First-principles data

Task: estimate the r2SCAN meta-GGA result for In5Mg7 (C2/m).
Answer: cell volume (24 atoms) 553.9 Å³

Q: What does r2SCAN meta-GGA give for La2AgPO2 (C2/m)?
A: The unit cell volume is 541.2 Å³ and the number of atoms in the cell is 24.

Q: What does r2SCAN meta-GGA give for YMg5 (Cmmm)?
A: The unit cell volume is 292.0 Å³ and the number of formula units Z is 2.

Task: estimate the DFT (PBEsol) result for rock salt CsCl.
Answer: unit cell volume (8 atoms) 327.1 Å³ and volume per atom 40.88 Å³

Q: What does r2SCAN meta-GGA give for AlPt2Sc3 (Immm)?
A: The unit cell volume is 226.9 Å³ and the number of formula units Z is 2.

Q: What does SevenNet-l3i5 (machine-learned potential) give for cubic ZrBaO3 (Pm-3m)?
A: The unit cell volume is 77.06 Å³ and the number of formula units Z is 1.

Task: estimate the r²SCAN+rVV10 result for CeP (Fm-3m).
Answer: unit cell volume (Z = 4) 204.9 Å³ and volume per atom 25.61 Å³

Task: estimate the PET-MAD-S 1.6 (machine-learned potential) result for YAg2Ga2 (I4/mmm).
Answer: unit cell volume 193.4 Å³ and number of formula units Z 2

Q: What does r²SCAN+rVV10 give for Fe2CoNi3 (Cmmm)?
A: The unit-cell volume is 130.7 Å³ and the number of atoms in the cell is 12.

Task: estimate the MACE-MPA-0 (machine-learned potential) result for Cu2AgCo (C2/m).
Answer: cell volume (Z = 2) 106.9 Å³

Q: What does r2SCAN meta-GGA give for CaAuZn (Imm2)?
A: The cell volume V (Z = 4) is 257.3 Å³ and the volume per atom is 21.44 Å³.

Q: What does r2SCAN meta-GGA give for PdCa2H4 (Pnma)?
A: The unit cell volume is 345.2 Å³, the number of formula units Z is 4 and the volume per atom is 12.33 Å³.

Q: What does DFT (PBEsol) give for BiIrSr2O6 (P-1) (remark: not the ground state)?
A: The cell volume V (Z = 1) is 141.0 Å³.

Task: estimate the DFT (PBEsol) result for CdAs2 (I4122).
Answer: conventional cell volume 296.0 Å³ and number of atoms in the cell 12

Q: What does r2SCAN meta-GGA give for In2VNb5 (I4/mmm)?
A: The unit-cell volume is 292.7 Å³ and the number of atoms in the cell is 16.

Task: estimate the r²SCAN+rVV10 result for chalcopyrite ZnSiP2 (I-42d).
Answer: unit cell volume 300.3 Å³, number of formula units Z 4 and volume per atom 18.77 Å³

Task: estimate the MS2 result for InAlN2 (P3m1).
Answer: conventional cell volume (4 atoms) 51.54 Å³ and volume per atom 12.88 Å³

Q: What does DFT (PBEsol) give for AgNbGe2 (P4/nmm)?
A: The cell volume is 131.0 Å³, the number of atoms in the cell is 8 and the volume per atom is 16.37 Å³.

Task: estimate the DFT (PBEsol) result for Sn2Pb2Au (Ccc2).
Answer: unit cell volume 532.1 Å³ and number of atoms in the cell 20

Q: What does RPBE give for Co3Nb (P6_3mc)?
A: The conventional cell volume (24 atoms) is 305.0 Å³ and the volume per atom is 12.71 Å³.

Q: What does DFT (PBEsol) give for InTi3N4 (Pm-3m)?
A: The unit cell volume is 81.38 Å³ and the number of atoms in the cell is 8.

Task: estimate the r2SCAN meta-GGA result for NiCa2N2 (I4/mmm).
Answer: conventional cell volume (Z = 2) 153.0 Å³

Q: What does r2SCAN meta-GGA give for UEu2O5 (C2/c)?
A: The unit-cell volume is 497.3 Å³ and the number of formula units Z is 4.

Task: estimate the BEEF-vdW result for In5As2Sb3 (Imm2).
Answer: volume of the unit cell 688.4 Å³, number of formula units Z 2 and volume per atom 34.42 Å³

Q: What does optB86b-vdW give for SnGe7 (P3m1)?
A: The volume of the unit cell (8 atoms) is 202.6 Å³.

Task: estimate the r²SCAN+rVV10 result for Cd2Sr3As2Se2 (R-3m).
Answer: unit cell volume (hexagonal axes) 746.8 Å³ and number of atoms in the cell 27

Q: What does r2SCAN meta-GGA give for Sr2PdIrO6 (C2/m)?
A: The unit cell volume is 270.6 Å³, the number of formula units Z is 2 and the volume per atom is 13.53 Å³.

Task: estimate the PBEsol+D3 result for Li2GeF6 (R3).
Answer: cell volume V (hexagonal axes) 289.7 Å³, number of formula units Z 3 and volume per atom 10.73 Å³

Q: What does DFT (PBE) give for Co6Fe6Mn5Er2 (R-3m)?
A: The conventional cell volume (hexagonal axes) is 730.7 Å³ and the number of formula units Z is 3.

Task: estimate the r2SCAN meta-GGA result for Pd3Ge4 (R-3m).
Answer: unit cell volume (hexagonal axes, Z = 3) 365.4 Å³

Task: estimate the r²SCAN+rVV10 result for Ba3TeS2 (P-3m1).
Answer: cell volume 215.0 Å³ and number of atoms in the cell 6

Task: estimate the DFT (PBEsol) result for Ga3Al2As5 (I-4m2).
Answer: unit cell volume 455.7 Å³, number of formula units Z 2 and volume per atom 22.78 Å³